Simulation summary

According to r²SCAN with HSE06 band edges, interstitial O in SrCa(CO3)2 [Pmc21] has a ZPL of the conduction-band-to-defect transition (initial charge state -1) of 4.10 eV, a Franck–Condon shift for electron capture at charge -1 of 1.53 eV, an avg. phonon energy (e⁻ capture at q = -1) of 78 meV, a lower-bound estimate of the Huang–Rhys parameter S for electron trapping in charge state -1 of 19.6, a classical electron capture barrier for charge state -1 of 1.08 eV and an emission peak energy for radiative electron capture in charge state -1 of 2.57 eV.

At the DFT (PBEsol) level, the (100) surface of Pb5S3SeTe [Imm2] (4.3 Å film) shows an E_vac − E_CBM of 3.36 eV.

At the r²SCAN+U level, a statistically disordered mixed crystal of Zn₀.₈₇₅Mg₀.₁₂₅V₂O₄ [No. 88] shows an average Zn–O bond length of 1.97 Å and an average Mg–O bond length of 1.97 Å.

At the r²SCAN+rVV10 level, BaBiBSe₄ [No. 12] shows a m*_h,b of 0.37 m_e, a hole effective mass along a direction 6° from [101̄] of 0.65 m_e and a hole effective mass at 30° from the normal to the ab plane of 4.5 m_e.

At the r2SCAN meta-GGA level, Ti₄MoWAl₆ [No. 12] (-0.8% uniaxial strain along [010]) shows a lowest zone-center optical phonon frequency (negative if imaginary) of 117.0 cm^-1.

At the r2SCAN meta-GGA level, Pd₅S₂ [No. 15] shows an interband contribution to ε_2 at 0.5 eV of 80, an interband contribution to ε_2 at 0.75 eV of 53, an interband contribution to ε_2 at 1 eV of 34, an interband contribution to ε_2 at 1.25 eV of 26, an interband contribution to ε_2 at 1.5 eV of 20 and an interband contribution to ε_2 at 2 eV of 12.

At the r2SCAN meta-GGA level, CaZn₂PBr₃ [No. 6] shows a V/N of 27.8 Å^3/atom.

At the r2SCAN meta-GGA level, a statistically disordered mixed crystal of AlPAs (As content 89.2%) [No. 216] shows an E_form of -0.64 eV/atom.

At the HSE06 hybrid DFT level, Ba₇Y₃O₂ [No. 65] shows a DOS within ~0.4 eV of E_F of 1.203 states/eV per atom.

At the r²SCAN with HSE06 band edges level, Cl on S's site in NaLuS2 [R-3m] (remark: further charges may be stable) shows a donor level (1+/0) above E_v of 3.23 eV and a donor level (1+/0) below E_c of 0.05 eV.

At the r2SCAN meta-GGA level, NaMnAs [No. 129] shows a magnetization M of 0.00 μB/atom.

According to r2SCAN meta-GGA, Zr3Co8Al [R3m] has a V/N of 13.5 Å^3/atom.

At the r2SCAN meta-GGA level, La7Mg [Fm-3m] shows a V/N of 35.0 Å^3/atom.

According to r2SCAN meta-GGA, CaO₂ [No. 71] has a conduction-band effective mass of 0.68 m_e.

At the r²SCAN+U level, olivine MgNiSiO₄ shows an rms vibrational amplitude of Mg in the a direction at 298 K of 0.067 Å, a u_rms(Mg) along b at 298 K of 0.074 Å, an rms thermal displacement of Mg atoms parallel to c at 298 K of 0.073 Å, an rms vibrational amplitude of Ni in the a direction at 298 K of 0.071 Å, a u_rms(Ni) along b at 298 K of 0.064 Å and an rms thermal displacement of Ni atoms parallel to c at 298 K of 0.061 Å.

At the r²SCAN+rVV10 level, EuMg2Sb2 [P-3m1] shows an E_hull of 0.0 meV per atom, a cohesion energy of 3.23 eV/atom, a density of 5.07 g/cm3 and a DFT+SOC formation energy of -0.908 eV/atom.

According to MACE-MPA-0 (machine-learned potential), Ru₂CuAl [No. 123] has a V/N of 13.2 Å^3/atom.

At the PBE0 level, Al on Hf's site next to Sc on Hf's site in HfO2 [Pca21] (remark: the host may rearrange around Al_Hf–Sc_Hf(0)) shows a transition level (0/2-) above E_v of 1.94 eV.

At the r2SCAN meta-GGA level, NbMoB [No. 63] shows a wavelength at the reflectance minimum of 460 nm and a R_min at the reflectivity dip of 51 %.

According to r2SCAN meta-GGA, La3In2Ga4 [C2/m] has an elastic constant C44 of 52.9 GPa, an elastic constant C55 of 44.0 GPa, an elastic constant C66 of 47.0 GPa, an elastic constant C15 of -13.9 GPa, an elastic constant C25 of -3.7 GPa and an elastic constant C35 of -13.0 GPa.

According to r²SCAN+SOC, TmAgSn [No. 186] (remark: The undoped crystal's own electrons and holes change the coefficient by 10 μV/K or more up to 10²⁰ per cm³ at 300 K, up to 10²¹ at 600 K and up to 10²¹ at 900 K, and the second set's often at heavier doping and lower temperature too. Those values, of which some even have their sign reversed, hang on the overlap, and on giving electrons and holes the same relaxation time. r2SCAN can close a real gap. In the DFT code and without spin-orbit coupling, HSE06 gives these bands no gap) has an undoped a-axis Seebeck coefficient at 300 K of -14 μV/K, an undoped a-axis Seebeck coefficient at 600 K of -25 μV/K, an undoped a-axis Seebeck coefficient at 900 K of -32 μV/K, an intrinsic S_cc(300 K) of -14 μV/K, an intrinsic S_cc(600 K) of -24 μV/K and an intrinsic S_cc(900 K) of -28 μV/K.

At the r²SCAN+rVV10 level, SrCaTeSe [No. 160] shows an average Bader charge of Sr of 1.48 e, an average Bader charge of Ca of 1.50 e, an average Bader charge of Te of -1.46 e and an average Bader charge of Se of -1.52 e.

At the r2SCAN meta-GGA level, Sc₈CoAl₃ [No. 186] shows a normalized volume derivative of the magnetic moment, (V/M)(dM/dV) of 6.26 and a hydrostatic bulk modulus of 71.1 GPa.

According to r2SCAN meta-GGA, Tm₄B₆O₁₅ [No. 15] has a γ_min for Γ-point modes with ω > 50 cm⁻¹ of 0.35, a mode Grüneisen parameter of the highest-frequency zone-center phonon of 0.59, a pressure coefficient of the highest zone-center phonon frequency of 4.16 cm⁻¹ per GPa, an ω_max(Γ) without LO-TO splitting of 1215 cm^-1, a ∂ω/∂P (highest-energy Raman-active phonon) of 3.61 cm⁻¹ per GPa and a bulk modulus from hydrostatic compression of 172 GPa.